Formula & Space group & Functional & Result \\
\hline
Fe2PO5 & Imma & r2SCAN & volume of the unit cell 355.8 Å³; number of atoms in the cell 32 \\
tetragonal Ag₄Sc & I4/m, No. 87 & PBEsol & unit cell volume (10 atoms) 171.8 Å³; volume per atom 17.18 Å³ \\